DFT results

Within r²SCAN, TaNa2RbSe4 (I-42m, no. 121) (at 2 GPa) is found to have a lowest optical phonon at the zone centre (negative if imaginary) of 43.42 cm⁻¹, a mean electronic relative permittivity of 4.256, a long-wavelength refractive index (mean over directions) of 2.063 and a birefringence (extraordinary less ordinary index) of 0.000.